First-principles data

| Compound | Space group | Method | Conventional cell volume (8 atoms) [Å³] |
|---|---|---|---|
| B₂NP | Amm2 | PBE+D3(BJ) | 83.72 |